According to r2SCAN+rVV10, C11H11ClN2O3 (P-1) has an n-type DOS effective mass of 6.5 m0, a Nc at 300 K of 4.2e+20 cm^-3, a CB1–CB2 separation of 0.17 eV, a hole eff. mass of 17 m0, a DOS effective mass m*_DOS (holes) of 18 m0 and a Nv at 300 K of 1.9e+21 cm^-3.

According to r²SCAN, intermetallic Mo2RhNi (I4/mmm) has an average volume per atom of 14 Å^3/atom.

According to DD-RSH-CAM with spin-orbit coupling, ordered Cd0.8Zn0.2Te (R3m) has a calculated band gap Eg of 1.7 eV. In experiments on Cd0.8Zn0.2Te (alloy, F-43m), the optical gap is 1.57 eV (300 K, transmission cut-on energy, optical transmission).

At the r²SCAN level, intermetallic VRh4Pt3 (I4/mmm) shows a principal EFG component Vzz at the V site of -0.59 ×10²¹ V/m², a (Vxx − Vyy)/Vzz at the V site of 0.00, an absolute value of eQV_zz/h at the vanadium nucleus of 0.739 MHz, a highest ν_NQR(V) of 0.158 MHz and a principal EFG component Vzz at the Rh site of -1.05 ×10²¹ V/m².

According to r²SCAN, Sr3O2(SO4) (Cmc2_1) has a principal EFG component Vzz at the S site of 0.77 ×10²¹ V/m², a (Vxx − Vyy)/Vzz at the S site of 0.04, an absolute value of eQV_zz/h at the sulfur nucleus of 1.29 MHz and a highest ν_NQR(S) of 0.644 MHz.

At the r2SCAN+rVV10 with HSE06 band edges level, P6/mmm YGa2(10-11) on F-43m AgI(110) (remark: this method failed a lab check: a barrier's change between two metals on one substrate) shows an n-type Schottky barrier height of 0.606 eV and a p-type Schottky barrier height of 1.67 eV.

At the HSE level, GeIrTe (P2_1/c) shows a calculated min. direct gap of 1.63 eV, a calculated E_gap with SO coupling of 1.32 eV and a calculated direct band gap with SOC of 1.69 eV.

According to r²SCAN, intermetallic ThBeSn (P6_3/mmc) has a free-carrier plasma energy without interband screening of 2.83 eV, a lowest of the three principal unscreened plasma energies of 2.71 eV, a lowest plasmon excitation energy of 14.59 eV, a solar energy absorption of an opaque layer of 47 %, a luminous transmittance T_lum for a 10 nm thin film of 29 % and a hyperbolic spectral bandwidth Δ(ħω) of 0.00 eV.

At the PBEsol+SOC level, ordered Cd0.5Zn0.5Te (P-4m2) (uniaxially strained by +3% along [110]) shows an effective mass of electrons of 0.04 m0.

According to r²SCAN, MoB2O6 (P2/m) has a formation energy from the elements of -2.3 eV/atom.

At the DD-RSH-CAM with spin-orbit coupling level, barium tin oxide (BaSn3O4) (P-62c) shows a calculated difference between the lowest direct and fundamental band gaps (E_dir − Eg) in DD-RSH-CAM of 0.00 eV.

At the r²SCAN level, intermetallic ThFeAl4 (Pmma) shows a shear modulus μ of 74 GPa and an E-modulus of 177 GPa.

At the GGA-PBEsol level, TiTa2SiC4 (P3m1) shows a DOS within ~0.2 eV of EF of 0.287 states/eV per atom, a GH of 76.71 GPa, a Young's modulus (Voigt–Reuss–Hill average) of 204.3 GPa, a C11 of 332.1 GPa, a C12 of 132.6 GPa and a C13 of 136.2 GPa.

At the r2SCAN+rVV10 level, C5H9FN2O3 (P2_12_12_1) shows an n-type DOS effective mass of 2.6 m0, a Nc at 300 K of 1.1e+20 cm^-3, a CB1–CB2 separation of 0.00 eV, a hole eff. mass of 8.2 m0, a DOS effective mass m*_DOS (holes) of 9.2 m0 and a Nv at 300 K of 7e+20 cm^-3.

At the r²SCAN level, the (001) face of titanium molybdenum carbide (Ti2Mo2C3) (C2/m) (terminated by Mo over C) shows a work function of 3.8 eV.

At the AMSET without the carriers' screening of phonons (r2SCAN's bands fitted to HSE06's, with spin-orbit coupling) level, 2H-tin disulfide shows a Seebeck coefficient calculated with AMSET at 600 K and a hole concentration of 10¹⁹ cm⁻³ of 487 uV/K, an intrinsic hole–polar-phonon scattering rate at 600 K of 254.4 per ps, a POP share of the total hole scattering rate at 600 K (pure crystal) of 83 % and an AMSET-predicted p-type electrical conductivity at a carrier density of 10¹⁹ cm⁻³ and T = 600 K of 8 S/cm.

According to HSE, potassium zinc indium chloride (KZnInCl4) (P2_1/m) has a calculated band gap Eg of 4.4 eV.

According to r2SCAN+U+rVV10, thallium vanadium fluoride (TlVF2) (R-3m) has a perceptual lightness L* of 82, a colour parameter a* of -1, a CIELAB b* of -1 and a C* of 1.

At the r²SCAN level, Rh5Pt2 (I4/mmm) shows a shear modulus μ of 125 GPa and an E-modulus of 328 GPa.

At the r²SCAN level, SrPtGeO6 (P-31c) shows a stiffness coefficient c11 of 228 GPa, a stiffness coefficient c12 of 111 GPa, a stiffness coefficient c13 of 64.7 GPa, a stiffness coefficient c33 of 125 GPa, a stiffness coefficient c44 of 43.6 GPa and a stiffness coefficient c15 of 18.4 GPa.

At the r2SCAN+U level, thulium nickelate (TmNiO3) (Pnma) shows a Ni–O nearest-neighbor distance of 1.92 Å and a Tm–O nearest-neighbor distance of 2.20 Å.

According to HSE, the Al–Cu complex (Al_Si–Cu_i) in silicon-I has a magnetic moment (q = 0) of 0 μ_B.

At the r²SCAN level, intermetallic SrIn2Sn (P2_1/m) shows an interband ε2 at 0.5 eV of 60, an interband ε2 at 0.75 eV of 34, an interband ε2 at 1 eV of 26, an interband ε2 at 1.25 eV of 26, an interband ε2 at 1.5 eV of 26 and an interband ε2 at 2 eV of 26.

At the r2SCAN and r2SCAN+rVV10 level, BN (Fmm2) shows a highest polar LO phonon frequency of 1622 cm^-1. Experimentally, BN (cubic, F-43m) has a zone-centre LO phonon of 1305 cm⁻¹ (polycrystal, Raman scattering).

At the HSE06 with spin–orbit coupling level, p-type conduction in stannite copper zinc germanium sulfide (I-42m) shows a 900 K Seebeck coefficient when doped to 1e+18 carriers per cubic centimeter of 724 uV/K, a 900 K Seebeck coefficient when doped to 1e+19 carriers per cubic centimeter of 527 uV/K, a 900 K Seebeck coefficient when doped to 1e+20 carriers per cubic centimeter of 333 uV/K and a 900 K Seebeck coefficient when doped to 1e+21 carriers per cubic centimeter of 165 uV/K.

According to r²SCAN, titanium ruthenium arsenide (Ti5Ru6As) (Immm) has an optical dielectric constant (real part, 633 nm) of 18 and an imaginary part of the dielectric function at 633 nm of 33.

According to r2SCAN+rVV10, Ho(OH)2Cl (P2_1/m) (remark: 4f levels left out) has a calculated min. direct gap of 5.24 eV.

According to r²SCAN, barium cerium oxide (Ba6CeO8) (Fm-3m) has a phonon free energy Fph(50 K) of 35 meV atom⁻¹, a phonon free energy Fph(100 K) of 31 meV atom⁻¹, a phonon free energy Fph(200 K) of 12 meV atom⁻¹, a phonon free energy Fph(298 K) of -17 meV atom⁻¹, a phonon free energy Fph(600 K) of -149 meV atom⁻¹ and a phonon free energy Fph(1000 K) of -383 meV atom⁻¹.

At the r²SCAN level, intermetallic CaInGa3 (Pmn2_1) shows a stiffness coefficient c44 of 52.7 GPa, a stiffness coefficient c55 of 32.5 GPa and a stiffness coefficient c66 of 31.8 GPa.

At the r²SCAN level, barium mercury oxide (BaHgO2) (R-3m) shows a B/G of 4.83, a P-wave velocity VP of 3.21 km s⁻¹, a transverse sound velocity of 1.29 km s⁻¹, a Debye-averaged speed of sound of 1.46 km s⁻¹, a ΘD of 151 K and a theoretical minimum κL of 0.39 W/m·K.

According to r2SCAN+rVV10, C12H9F3N2Si (P-1) has an average volume of nitrogen atoms by Bader partitioning of 12.1 Å3, an average volume of hydrogen atoms by Bader partitioning of 6.2 Å3, an average volume of silicon atoms by Bader partitioning of 3.1 Å3, an average volume of carbon atoms by Bader partitioning of 11.0 Å3 and an average volume of fluorine atoms by Bader partitioning of 16.7 Å3.

At the r²SCAN level, Ta2ZrSi3C6 (P3m1) (remark: without LO-TO splitting) shows a highest-frequency Γ mode without LO–TO splitting of 774 cm^-1.